Crystal & Space group & Method & Result \\
\hline
Pt$_{12}$Zn$_{3}$Ge & P4/mmm & DFT-r2SCAN & formation energy relative to the convex hull 21 meV atom⁻¹; cohesive energy 5.12 eV atom⁻¹; DOS at the Fermi level 0.82 per eV per atom; unenhanced Sommerfeld coefficient γ 30.9 mJ/(mol K²); calculated density 18.22 g/cm³; spin-orbit-corrected formation energy per atom -0.307 eV atom⁻¹ \\
Ba2Pt5Au12 & R-3m & DFT-r2SCAN & formation energy relative to the convex hull 59 meV atom⁻¹; cohesive energy 4.17 eV atom⁻¹; DOS at the Fermi level 0.42 per eV per atom; unenhanced Sommerfeld coefficient γ 18.6 mJ/(mol K²); calculated density 16.14 g/cm³; spin-orbit-corrected formation energy per atom -0.292 eV atom⁻¹ \\
LaMg$_{6}$Ag$_{2}$ & P4/mmm & DFT-r2SCAN & formation energy relative to the convex hull 38 meV atom⁻¹; cohesive energy 2.36 eV atom⁻¹; DOS at the Fermi level 0.52 per eV per atom; unenhanced Sommerfeld coefficient γ 10.98 mJ/(mol K²); calculated density 3.95 g/cm³ \\
Rb2Ni2USe4 & #2 & r2SCAN+rVV10 & formation energy relative to the convex hull 30 meV atom⁻¹; cohesive energy 4.25 eV atom⁻¹; DOS at the Fermi level 0.27 per eV per atom; unenhanced Sommerfeld coefficient γ 5.67 mJ/(mol K²); calculated density 6.14 g/cm³; spin-orbit-corrected formation energy per atom -1.105 eV atom⁻¹ \\
Mo3Fe8Ru & P3m1 & DFT-r2SCAN & formation energy relative to the convex hull 155 meV atom⁻¹; cohesive energy 4.89 eV atom⁻¹; DOS at the Fermi level 0.98 per eV per atom; unenhanced Sommerfeld coefficient γ 27.6 mJ/(mol K²); calculated density 8.97 g/cm³ \\
YZrRu4 & F-43m & DFT-r2SCAN & formation energy relative to the convex hull 82 meV atom⁻¹; cohesive energy 6.15 eV atom⁻¹; DOS at the Fermi level 0.55 per eV per atom; unenhanced Sommerfeld coefficient γ 7.74 mJ/(mol K²); calculated density 9.54 g/cm³ \\
Mn$_{5}$Co$_{6}$As & Immm & DFT-r2SCAN & formation energy relative to the convex hull 41 meV atom⁻¹; cohesive energy 4.12 eV atom⁻¹; DOS at the Fermi level 0.57 per eV per atom; unenhanced Sommerfeld coefficient γ 16.2 mJ/(mol K²); calculated density 8.41 g/cm³ \\
Y$_{2}$Au$_{4}$ZnSi$_{3}$ & P-4m2 & DFT-r2SCAN & formation energy relative to the convex hull 14 meV atom⁻¹; cohesive energy 4.36 eV atom⁻¹; DOS at the Fermi level 0.28 per eV per atom; unenhanced Sommerfeld coefficient γ 6.5 mJ/(mol K²); calculated density 9.97 g/cm³; spin-orbit-corrected formation energy per atom -0.652 eV atom⁻¹ \\
Hf$_{3}$ZnN & C2/m & DFT-r2SCAN & formation energy relative to the convex hull 75 meV atom⁻¹; cohesive energy 5.97 eV atom⁻¹; DOS at the Fermi level 0.30 per eV per atom; unenhanced Sommerfeld coefficient γ 3.50 mJ/(mol K²); calculated density 12.4 g/cm³; spin-orbit-corrected formation energy per atom -0.905 eV atom⁻¹ \\
HfMnGa$_{2}$ & Pnma & DFT-r2SCAN & formation energy relative to the convex hull 0.0 meV atom⁻¹; cohesive energy 4.25 eV atom⁻¹; DOS at the Fermi level 0.51 per eV per atom; unenhanced Sommerfeld coefficient γ 4.80 mJ/(mol K²); calculated density 9.60 g/cm³; spin-orbit-corrected formation energy per atom -0.430 eV atom⁻¹ \\
SrRh$_{4}$P$_{3}$ & P4/mmm & DFT-r2SCAN & formation energy relative to the convex hull 21 meV atom⁻¹; cohesive energy 5.20 eV atom⁻¹; DOS at the Fermi level 0.31 per eV per atom; unenhanced Sommerfeld coefficient γ 5.92 mJ/(mol K²); calculated density 7.39 g/cm³ \\
MgAu$_{2}$Zn & P4/mmm & DFT-r2SCAN & formation energy relative to the convex hull 6 meV atom⁻¹; cohesive energy 2.93 eV atom⁻¹; DOS at the Fermi level 0.23 per eV per atom; unenhanced Sommerfeld coefficient γ 2.20 mJ/(mol K²); calculated density 12.16 g/cm³; spin-orbit-corrected formation energy per atom -0.431 eV atom⁻¹ \\
Y$_{2}$Ir$_{12}$Si$_{7}$ & P-3 & DFT-r2SCAN & formation energy relative to the convex hull 0.0 meV atom⁻¹; cohesive energy 6.93 eV atom⁻¹; DOS at the Fermi level 0.23 per eV per atom; unenhanced Sommerfeld coefficient γ 11.6 mJ/(mol K²); calculated density 14.16 g/cm³; spin-orbit-corrected formation energy per atom -0.885 eV atom⁻¹ \\
PdV$_{2}$Te$_{6}$ & C2/m & r2SCAN+rVV10 & formation energy relative to the convex hull 156 meV atom⁻¹; cohesive energy 3.58 eV atom⁻¹; DOS at the Fermi level 0.27 per eV per atom; unenhanced Sommerfeld coefficient γ 5.76 mJ/(mol K²); calculated density 7.06 g/cm³; spin-orbit-corrected formation energy per atom -0.319 eV atom⁻¹ \\
La$_{8}$Ni$_{2}$Ru & C2/m & DFT-r2SCAN & formation energy relative to the convex hull 84 meV atom⁻¹; cohesive energy 4.42 eV atom⁻¹; DOS at the Fermi level 0.97 per eV per atom; unenhanced Sommerfeld coefficient γ 25.2 mJ/(mol K²); calculated density 6.18 g/cm³ \\
Lu3Ge4 & Cmcm & DFT-r2SCAN & formation energy relative to the convex hull 0.0 meV atom⁻¹; cohesive energy 4.84 eV atom⁻¹; DOS at the Fermi level 0.25 per eV per atom; unenhanced Sommerfeld coefficient γ 4.13 mJ/(mol K²); calculated density 9.37 g/cm³ \\
FeRhPt2 & I4/mmm & DFT-r2SCAN & formation energy relative to the convex hull 35 meV atom⁻¹; cohesive energy 5.60 eV atom⁻¹; DOS at the Fermi level 0.59 per eV per atom; unenhanced Sommerfeld coefficient γ 5.56 mJ/(mol K²); calculated density 15.87 g/cm³; spin-orbit-corrected formation energy per atom -0.228 eV atom⁻¹ \\
Sn$_{3}$Se$_{4}$ & C2/m & r2SCAN+rVV10 & formation energy relative to the convex hull 67 meV atom⁻¹; cohesive energy 3.43 eV atom⁻¹; DOS at the Fermi level 0.37 per eV per atom; unenhanced Sommerfeld coefficient γ 6.09 mJ/(mol K²); calculated density 5.80 g/cm³; spin-orbit-corrected formation energy per atom -0.389 eV atom⁻¹ \\
Ti$_{8}$C$_{4}$N$_{3}$ & C2/m & DFT-r2SCAN & formation energy relative to the convex hull 30 meV atom⁻¹; cohesive energy 6.87 eV atom⁻¹; DOS at the Fermi level 0.29 per eV per atom; unenhanced Sommerfeld coefficient γ 10.3 mJ/(mol K²); calculated density 5.01 g/cm³ \\
La$_{6}$Fe$_{2}$Au & Immm & DFT-r2SCAN & formation energy relative to the convex hull 118 meV atom⁻¹; cohesive energy 4.13 eV atom⁻¹; DOS at the Fermi level 0.84 per eV per atom; unenhanced Sommerfeld coefficient γ 17.82 mJ/(mol K²); calculated density 7.21 g/cm³; spin-orbit-corrected formation energy per atom -0.098 eV atom⁻¹ \\
ScZrTe & P4/nmm & DFT-r2SCAN & formation energy relative to the convex hull 68 meV atom⁻¹; cohesive energy 4.82 eV atom⁻¹; DOS at the Fermi level 0.65 per eV per atom; unenhanced Sommerfeld coefficient γ 4.59 mJ/(mol K²); calculated density 6.40 g/cm³; spin-orbit-corrected formation energy per atom -0.818 eV atom⁻¹ \\
Ba$_{2}$Mg$_{3}$Ga$_{2}$ & C2/m & DFT-r2SCAN & formation energy relative to the convex hull 60 meV atom⁻¹; cohesive energy 2.39 eV atom⁻¹; DOS at the Fermi level 0.50 per eV per atom; unenhanced Sommerfeld coefficient γ 8.26 mJ/(mol K²); calculated density 3.88 g/cm³ \\
Zr$_{4}$NbAu$_{3}$ & P4/mmm & DFT-r2SCAN & formation energy relative to the convex hull 77 meV atom⁻¹; cohesive energy 5.33 eV atom⁻¹; DOS at the Fermi level 0.95 per eV per atom; unenhanced Sommerfeld coefficient γ 17.92 mJ/(mol K²); calculated density 10.87 g/cm³; spin-orbit-corrected formation energy per atom -0.418 eV atom⁻¹ \\
LaPdAuSn$_{2}$ & I-4m2 & DFT-r2SCAN & formation energy relative to the convex hull 65 meV atom⁻¹; cohesive energy 4.32 eV atom⁻¹; DOS at the Fermi level 0.38 per eV per atom; unenhanced Sommerfeld coefficient γ 4.50 mJ/(mol K²); calculated density 9.48 g/cm³; spin-orbit-corrected formation energy per atom -0.732 eV atom⁻¹ \\